Calculated properties

r²SCAN+rVV10 with HSE06 band edges run on TlSe(100) [I4/mcm]/Ba₂ZnN₂(110) [I4/mmm] heterojunction finished: Ev(TlSe) - Ev(Ba₂ZnN₂) = -0.0944 eV, Ec(TlSe) - Ec(Ba₂ZnN₂) = -0.756 eV
r²SCAN+rVV10 with HSE06 band edges run on BaS(100) [Fm-3m]/BaS₃(001) [P-42₁m] heterojunction finished: Ev(BaS) - Ev(BaS₃) = 1.44 eV, Ec(BaS) - Ec(BaS₃) = 2.05 eV
r²SCAN+rVV10 with HSE06 band edges run on GeSb₂Te₄(0001) [R-3m]/Tl₂BeF₄(100) [Pnma] heterojunction finished: Ev(GeSb₂Te₄) - Ev(Tl₂BeF₄) = 2.39 eV
r²SCAN+rVV10 with HSE06 band edges run on Na₃As(0001) [P6₃/mmc]/Ba₂Bi₂O₅(10-1) [P2₁/c] heterojunction finished: Ev(Na₃As) - Ev(Ba₂Bi₂O₅) = 2.16 eV, Ec(Na₃As) - Ec(Ba₂Bi₂O₅) = 0.15 eV